{"compound": "Sc₄SeS₃", "space_group": "Cmmm", "method": "r²SCAN", "Δ_SC [meV]": 0.29, "spread in the pairing gap Δ [%]": 95, "λ_L [nm]": 61, "superconducting coherence length [nm]": 240, "phonon-enhanced Sommerfeld coefficient [mJ/(K² mol of formula units)]": 13, "density of states at the Fermi level for both spins [per eV per atom]": 0.46}
{"compound": "LaCu2GaSi", "space_group": "P4/nmm", "method": "r²SCAN", "Δ_SC [meV]": 0.051, "λ_L [nm]": 46, "superconducting coherence length [nm]": 1900, "phonon-enhanced Sommerfeld coefficient [mJ/(K² mol of formula units)]": 7.0, "density of states at the Fermi level for both spins [per eV per atom]": 0.42, "free-carrier plasma frequency [eV]": 5.1}
{"compound": "tetragonal GeP", "space_group": "I4mm", "method": "r²SCAN", "Δ_SC [meV]": 0.024, "λ_L [nm]": 28, "superconducting coherence length [nm]": 9900, "phonon-enhanced Sommerfeld coefficient [mJ/(K² mol of formula units)]": 1.3, "density of states at the Fermi level for both spins [per eV per atom]": 0.20, "free-carrier plasma frequency [eV]": 8.2}
{"compound": "Ti₃TaC₄", "space_group": "Pm3̄m", "method": "PBEsol+SOC", "Δ_SC [meV]": 0.054, "λ_L [nm]": 46, "superconducting coherence length [nm]": 1800, "phonon-enhanced Sommerfeld coefficient [mJ/(K² mol of formula units)]": 6.2, "density of states at the Fermi level for both spins [per eV per atom]": 0.24, "free-carrier plasma frequency [eV]": 5.0}
{"compound": "Zr3O", "space_group": "P6322", "method": "r²SCAN", "Δ_SC [meV]": 0.93, "spread in the pairing gap Δ [%]": 23, "λ_L [nm]": 110, "superconducting coherence length [nm]": 28, "phonon-enhanced Sommerfeld coefficient [mJ/(K² mol of formula units)]": 15, "density of states at the Fermi level for both spins [per eV per atom]": 0.88}
{"compound": "Ti₂InN MAX phase", "method": "r²SCAN", "Δ_SC [meV]": 0.15, "spread in the pairing gap Δ [%]": 120, "λ_L [nm]": 70, "superconducting coherence length [nm]": 330, "phonon-enhanced Sommerfeld coefficient [mJ/(K² mol of formula units)]": 7.3, "density of states at the Fermi level for both spins [per eV per atom]": 0.54}
{"compound": "La3Sn7", "space_group": "Cmmm", "method": "r²SCAN", "Δ_SC [meV]": 0.35, "spread in the pairing gap Δ [%]": 85, "λ_L [nm]": 79, "superconducting coherence length [nm]": 170, "phonon-enhanced Sommerfeld coefficient [mJ/(K² mol of formula units)]": 20, "density of states at the Fermi level for both spins [per eV per atom]": 0.44}
{"compound": "La₃Ir₂B₂N₃", "space_group": "I4/mmm", "method": "r²SCAN", "Δ_SC [meV]": 0.12, "spread in the pairing gap Δ [%]": 120, "λ_L [nm]": 73, "superconducting coherence length [nm]": 580, "phonon-enhanced Sommerfeld coefficient [mJ/(K² mol of formula units)]": 8.3, "density of states at the Fermi level for both spins [per eV per atom]": 0.24}
{"compound": "Sc₃Zr₅N₈", "space_group": "R3̄m", "method": "r²SCAN", "Δ_SC [meV]": 0.96, "spread in the pairing gap Δ [%]": 42, "λ_L [nm]": 38, "superconducting coherence length [nm]": 120, "phonon-enhanced Sommerfeld coefficient [mJ/(K² mol of formula units)]": 16, "density of states at the Fermi level for both spins [per eV per atom]": 0.27}
{"compound": "CaSi3", "space_group": "I4/mmm", "method": "r²SCAN", "Δ_SC [meV]": 0.31, "spread in the pairing gap Δ [%]": 27, "λ_L [nm]": 53, "superconducting coherence length [nm]": 320, "phonon-enhanced Sommerfeld coefficient [mJ/(K² mol of formula units)]": 4.0, "density of states at the Fermi level for both spins [per eV per atom]": 0.28}
{"compound": "TaW", "space_group": "P2₁/m", "method": "r²SCAN", "Δ_SC [meV]": 0.069, "λ_L [nm]": 32, "superconducting coherence length [nm]": 1400, "phonon-enhanced Sommerfeld coefficient [mJ/(K² mol of formula units)]": 5.1, "density of states at the Fermi level for both spins [per eV per atom]": 0.76, "free-carrier plasma frequency [eV]": 7.4}
{"compound": "Sc3AgGa5", "space_group": "P-62m", "method": "r²SCAN", "Δ_SC [meV]": 1.0, "spread in the pairing gap Δ [%]": 80, "λ_L [nm]": 86, "superconducting coherence length [nm]": 39, "phonon-enhanced Sommerfeld coefficient [mJ/(K² mol of formula units)]": 22, "density of states at the Fermi level for both spins [per eV per atom]": 0.57}
{"compound": "A15 Mo3Os", "space_group": "Pm-3n", "method": "r²SCAN", "Δ_SC [meV]": 3.2, "spread in the pairing gap Δ [%]": 29, "λ_L [nm]": 60, "superconducting coherence length [nm]": 11, "phonon-enhanced Sommerfeld coefficient [mJ/(K² mol of formula units)]": 21, "density of states at the Fermi level for both spins [per eV per atom]": 0.88}
{"compound": "ZrTa2N", "space_group": "P4/nmm", "method": "PBEsol+SOC", "Δ_SC [meV]": 0.15, "spread in the pairing gap Δ [%]": 58, "λ_L [nm]": 56, "superconducting coherence length [nm]": 400, "phonon-enhanced Sommerfeld coefficient [mJ/(K² mol of formula units)]": 8.6, "density of states at the Fermi level for both spins [per eV per atom]": 0.62}
{"compound": "Zr₆N₅", "space_group": "C2/m", "method": "r²SCAN", "Δ_SC [meV]": 0.65, "spread in the pairing gap Δ [%]": 43, "λ_L [nm]": 65, "superconducting coherence length [nm]": 91, "phonon-enhanced Sommerfeld coefficient [mJ/(K² mol of formula units)]": 15, "density of states at the Fermi level for both spins [per eV per atom]": 0.36}
{"compound": "BaCuIn₃", "space_group": "I4mm", "method": "r²SCAN", "Δ_SC [meV]": 0.020, "λ_L [nm]": 43, "superconducting coherence length [nm]": 6600, "phonon-enhanced Sommerfeld coefficient [mJ/(K² mol of formula units)]": 6.4, "density of states at the Fermi level for both spins [per eV per atom]": 0.39, "free-carrier plasma frequency [eV]": 5.4}